First-principles data

[r2SCAN+rVV10] Hg2SnSe4 (Pmn21): volume of the conventional unit cell (Z = 2) = 400.1 Å³
[PET-OMat-S (machine-learned potential)] Cs2CaCl4 (I4/mmm): volume of the conventional unit cell = 517.5 Å³, number of formula units Z = 2, volume per atom = 36.96 Å³
[r²SCAN] BaPd2Si (R-3m): volume of the conventional unit cell (hexagonal axes, Z = 3) = 271.8 Å³
[r²SCAN] Al5BN6 (P3m1): volume of the conventional unit cell (Z = 1) = 116.4 Å³, volume per atom = 9.700 Å³
[r²SCAN] AgIn2GaSn (P4/nmm): volume of the conventional unit cell = 232.0 Å³, number of formula units Z = 2, volume per atom = 23.20 Å³
[r2SCAN+rVV10] Cs2SnO2S (Cmcm): volume of the conventional unit cell (Z = 4) = 582.7 Å³
[BEEF-vdW] KC (Immm): volume of the conventional unit cell = 219.6 Å³, number of atoms in the cell = 8
[Stillinger-Weber (force field)] Cd2ZnSSe2 (Cmc2_1): volume of the conventional unit cell (24 atoms) = 598.6 Å³
[GGA-PBEsol] rutile germanium dioxide (P4_2/mnm): volume of the conventional unit cell = 56.64 Å³, number of atoms in the cell = 6, volume per atom = 9.440 Å³
[PET-MAD-S 1.6 (machine-learned potential)] tetragonal LiH2N: volume of the conventional unit cell = 249.3 Å³, number of formula units Z = 8, volume per atom = 7.790 Å³
[GGA-PBEsol] Sr2BiTaO6 (Pmm2): volume of the conventional unit cell (10 atoms) = 166.6 Å³
[LDA] Ta4NbVN6 (P3): volume of the conventional unit cell = 128.7 Å³, number of formula units Z = 1
[r²SCAN] NaCeAgS3 (P2_1/m): volume of the conventional unit cell (12 atoms) = 287.4 Å³
[GGA-PBE] monoclinic dicopper tin trisulfide: volume of the conventional unit cell = 496.6 Å³, number of formula units Z = 4
[r2SCAN+rVV10] thallium hexafluoroantimonate (R-3): volume of the conventional unit cell (hexagonal axes) = 369.1 Å³, number of formula units Z = 3, volume per atom = 15.38 Å³
[r2SCAN+rVV10] CaCo2Si2N (I4/mmm): volume of the conventional unit cell (Z = 2) = 160.8 Å³